Computed values

orthorhombic CoFeNiTi [Pmmm, #47] | r²SCAN | average atomic basin volume of titanium from Bader analysis 9.1 Å^3 | average atomic basin volume of iron from Bader analysis 12.2 Å^3 | average atomic basin volume of cobalt from Bader analysis 13.0 Å^3 | average atomic basin volume of nickel from Bader analysis 13.3 Å^3
Ti2Pt9Ge [P4/mmm] | r²SCAN | elastic modulus c11 339 GPa | elastic modulus c12 201 GPa | elastic modulus c13 197 GPa | elastic modulus c33 326 GPa | elastic modulus c44 88.3 GPa | elastic modulus c66 115 GPa
LaYMo2O8 [I-4] | r2SCAN+U | E_hull 35 meV atom⁻¹ | density 5.70 g/cc
monoclinic HfN4TaY2 [P2/m, #10] | r²SCAN | unscreened Drude plasma energy 5.71 eV | lowest unscreened intraband plasma energy over electric-field directions 5.36 eV | lowest plasmon frequency 2.83 eV | width of the transparent window on the high-energy side of the plasmon 0.00 eV | quasi-static Q_LSPR (−ε_1/ε_2) at 633 nm 2.6 | solar absorptance of an opaque sample 27 %